{"compound": "Al3Ga2Sr3", "space_group": "No. 194", "method": "DFT-r2SCAN", "cell volume V (Z = 2) [Å³]": 406.7}
{"compound": "BaPd2Si2", "space_group": "I4/mmm", "method": "DFT-r2SCAN", "cell volume V [Å³]": 216.8, "number of formula units Z": 2}
{"compound": "In2Ga3As3Bi2", "space_group": "R3m", "method": "PET-OMat-S (machine-learned potential)", "cell volume V (hexagonal axes) [Å³]": 899.7, "number of atoms in the cell": 30}
{"compound": "WTaN", "space_group": "No. 156", "method": "DFT-r2SCAN", "cell volume V [Å³]": 38.31, "number of formula units Z": 1}
{"compound": "Cd6Te5Se", "space_group": "No. 157", "method": "DFT-r2SCAN", "cell volume V [Å³]": 409.7, "number of formula units Z": 1, "volume per atom [Å³]": 34.15}
{"compound": "Al3CrTi4", "space_group": "No. 123", "method": "DFT-r2SCAN", "cell volume V (8 atoms) [Å³]": 124.6}
{"compound": "ZnY2Ge", "space_group": "No. 38", "method": "DFT-r2SCAN", "cell volume V [Å³]": 186.4, "number of formula units Z": 2, "volume per atom [Å³]": 23.30}
{"compound": "AlBaGe", "space_group": "No. 187", "method": "r²SCAN+rVV10", "cell volume V (Z = 1) [Å³]": 84.33}